HSE06 run on Li2SrMgF6 (R-3) finished: conventional cell volume (hexagonal axes, 30 atoms) = 384.9 Å³, volume per atom = 12.83 Å³
PBEsol run on monoclinic Co₂Cu₃ (C2/m, no. 12) finished: unit cell volume (10 atoms) = 109.2 Å³